DFT results

With PBEsol+D3(BJ), we obtain for Hg₂Ge₂P₃As (C2, #5) a unit-cell volume of 357.4 Å³ and a number of formula units Z of 2.

Calculations on Ge₃Si₂C (P3m1, #156) with DFT (PBEsol) yield a cell volume V of 216.7 Å³ and a number of formula units Z of 2.

Calculations on Mn₂AuI₈ (C2/m, #12) with r2SCAN+U+rVV10 yield a unit-cell volume (Z = 2) of 851.0 Å³.

With DFT (PBEsol), we obtain for KIrSe₂ (R3̄m, #166) a conventional cell volume (hexagonal axes) of 269.3 Å³ and a number of formula units Z of 3.

Calculations on ZrTi2 (P6/mmm) with DFT (PBEsol) yield a unit-cell volume of 55.92 Å³, a number of formula units Z of 1 and a volume per atom of 18.64 Å³.

Calculations on Ba₂SrCa₄Hg (P4/mmm, #123) with DFT (r2SCAN) yield a volume of the unit cell of 366.6 Å³ and a number of atoms in the cell of 8.

With DFT (r2SCAN), we obtain for Cs₄Sn₃PbSb₄ (P3m1, #156) a volume of the unit cell of 505.6 Å³, a number of formula units Z of 1 and a volume per atom of 42.14 Å³.

With DFT (PBE), we obtain for CuPt-type Ga₂AsSb a volume of the conventional unit cell (hexagonal axes) of 322.6 Å³, a number of formula units Z of 3 and a volume per atom of 26.88 Å³.

With DFT (PBE), we obtain for CaMgCdS₃ (P6̄2m, #189) a cell volume V of 277.0 Å³ and a number of formula units Z of 2.

Calculations on KBC (P6₃/mmc, #194) with DFT (r2SCAN) yield a volume of the unit cell of 69.38 Å³ and a number of formula units Z of 2.

Calculations on YNi2B2C (I4/mmm) with DFT (r2SCAN) yield a conventional cell volume of 128.9 Å³ and a number of formula units Z of 2.

Calculations on Na₂Pt₃Pb₅ (Cmc2₁, #36) with DFT (r2SCAN) yield a volume of the unit cell (40 atoms) of 958.4 Å³.